First-principles data

Ra2MnZn2As2O2 (No. 139) by DFT (r2SCAN) → hull distance 9 meV atom⁻¹, cohesive energy per atom 3.74 eV/atom, DOS(E_F) 0.05 per eV per atom, γ_bare 1.08 mJ/(mol K²), crystal density 7.41 g cm⁻³, formation energy with SOC -1.458 eV/atom
Sc3AsOS (No. 11) by DFT (r2SCAN) → hull distance 102 meV atom⁻¹, cohesive energy per atom 5.68 eV/atom, DOS(E_F) 0.42 per eV per atom, γ_bare 6.00 mJ/(mol K²), crystal density 3.89 g cm⁻³
K2NiF4-type Sr2CoO4 by r²SCAN+U → DOS(E_F) 0.09 per eV per atom, γ_bare 1.54 mJ/(mol K²), crystal density 5.38 g cm⁻³
Sr2CaCu3O6 (P4/mmm) by DFT (r2SCAN) → hull distance 62 meV atom⁻¹, cohesive energy per atom 4.77 eV/atom, DOS(E_F) 0.40 per eV per atom, γ_bare 11.3 mJ/(mol K²), crystal density 5.11 g cm⁻³